Calculations on Co₁₅Fe₂Sc₂ (space group No. 166) with r²SCAN yield a Vzz at the Sc nucleus of 1.60 ×10²¹ V/m², an asymmetry parameter η of the Sc EFG tensor of 0.00, a modulus of the scandium nuclear quadrupole coupling e²Qq/h of 8.51 MHz, a maximum scandium nuclear quadrupole resonance (NQR) frequency of 1.82 MHz, a Vzz at the Fe nucleus of 0.19 ×10²¹ V/m² and an asymmetry parameter η of the Fe EFG tensor of 0.00.